Computed values

PuTcF₇ in P2₁ was studied in DFT-r2SCAN, where its effective mass of electrons at an angle of 6° to the crystallographic a axis equals 3.5 m_e, its electron effective mass me* along the b direction equals 5.2 m_e and its effective electron mass at 6° to the ab-plane normal equals 9.1 m_e. C18H20N4NiO6 in P-1 was studied in r²SCAN+rVV10, where its effective mass of electrons (19° from the normal to the a–c plane) equals 5.9 m_e, its effective mass of electrons at an angle of 19° to the crystallographic a axis equals 12 m_e and its effective electron mass at 17° to the ab-plane normal equals 32 m_e. Within DFT-r2SCAN, Ag₃Bi₃SnS₈ in R-3m is found to have an electron mass m* in the basal (ab) plane of 0.49 m_e and a me*[001] of 1.6 m_e. NaBeN in Cmce was studied in DFT-r2SCAN, where its a-axis electron effective mass equals 0.24 m_e, its electron effective mass me* along the b direction equals 0.49 m_e and its me*[001] equals 0.50 m_e. Within r²SCAN+rVV10, C₁₀H₁₁NO₂ in P2₁ is found to have an electron effective mass me* along the b direction of 4.0 m_e, an a-axis electron effective mass of 7.2 m_e and an effective electron mass along c* of 29 m_e. Within DFT-r2SCAN, LaAlO3 in Cmcm is found to have an a-axis electron effective mass of 0.50 m_e, an electron effective mass me* along the b direction of 0.50 m_e and a me*[001] of 0.60 m_e. Ba₂AgF₈ in Immm was studied in DFT-r2SCAN, where its electron effective mass me* along the b direction equals 1.7 m_e. EuBO3 in P-1 was studied in DFT-r2SCAN, where its electron effective mass me* along the b direction equals 4.8 m_e and its electron effective mass in a direction tilted 10 degrees from the c axis equals 35 m_e. CuGa5Te8 in C2 was studied in r²SCAN+rVV10, where its electron effective mass in a direction tilted 19 degrees from the c axis equals 0.22 m_e and its me* perpendicular to that axis equals 0.21 m_e. C14H20Cl2N4O4 in P-1 was studied in r²SCAN+rVV10, where its effective mass of electrons (19° from the normal to the a–c plane) equals 4.8 m_e and its effective mass of electrons at an angle of 17° to the crystallographic a axis equals 14 m_e. Cs₃LaDy₂Se₆ in C2/m was studied in r²SCAN+rVV10, where its electron effective mass me* along the b direction equals 0.47 m_e, its effective mass of electrons at an angle of 4° to the crystallographic a axis equals 0.48 m_e and its effective electron mass at 4° to the ab-plane normal equals 0.58 m_e. BaPdIO₆ in C2 was studied in DFT-r2SCAN, where its electron effective mass at 3° from the normal to the bc plane equals 1.9 m_e, its electron effective mass me* along the b direction equals 3.3 m_e and its electron effective mass in a direction tilted 3 degrees from the c axis equals 20 m_e. Within r²SCAN+U, FePO4 in Cmcm is found to have an a-axis electron effective mass of 4.1 m_e. Within r²SCAN+U+rVV10, Cs₂MoBr₄Cl₂ in C2/m is found to have a me*[001] of 1.7 m_e, an electron effective mass m* parallel to the reciprocal axis a* of 7.0 m_e and an electron effective mass me* along the b direction of 20 m_e. Ag2InAlO4 in P-3m1 was studied in DFT-r2SCAN, where its electron mass m* in the basal (ab) plane equals 0.47 m_e and its me*[001] equals 0.30 m_e. Within r²SCAN+rVV10, C₂₂H₁₆N₂O₁₂ in P-1 is found to have an electron effective mass me* at 13° to [1−11] of 1.8 m_e, a me* at 12° from b of 3.3 m_e and an electron effective mass me* at 27° to [11−1] of 7.7 m_e. Within DFT-r2SCAN, Cs3Y(PO4)2 in P21 is found to have an effective mass of electrons at an angle of 3° to the crystallographic a axis of 0.49 m_e, an electron effective mass me* along the b direction of 0.51 m_e and an effective electron mass at 3° to the ab-plane normal of 0.57 m_e. In₂GaI₃ in Immm was studied in r²SCAN+rVV10, where its me*[001] equals 0.27 m_e, its a-axis electron effective mass equals 0.29 m_e and its electron effective mass me* along the b direction equals 0.32 m_e. keatite silica was studied in DFT-r2SCAN, where its electron mass m* in the basal (ab) plane equals 0.53 m_e and its me*[001] equals 0.54 m_e. Experiment gives SiO2 (amorphous) an electron mass of 0.5 m_e (film, tunnelling effective mass, thermally grown thin oxide, Fowler-Nordheim tunnelling). Rb₃Nb₆SBr₁₇ in C2/c was studied in r²SCAN+rVV10, where its electron effective mass along [10−1] equals 0.85 m_e and its effective electron mass at 28° to the ab-plane normal equals 36 m_e. I-copper tungsten selenide was studied in r²SCAN+rVV10, where its electron mass m* in the basal (ab) plane equals 1.4 m_e and its me*[001] equals 3.2 m_e. Within DFT-r2SCAN, NaAgGa₂S₄ in I-4 is found to have an electron mass m* in the basal (ab) plane of 0.23 m_e and a me*[001] of 0.25 m_e. K₂Ca₂WO₆ in C2/m was studied in DFT-r2SCAN, where its electron effective mass me* at 8° to [101] equals 1.6 m_e, its electron effective mass me* along the b direction equals 1.9 m_e and its electron effective mass me* at 2° to [10−1] equals 3.1 m_e. Within r²SCAN+rVV10, Cs₄CeY₃Se₈ in R-3m is found to have an electron mass m* in the basal (ab) plane of 0.52 m_e and a me*[001] of 0.62 m_e.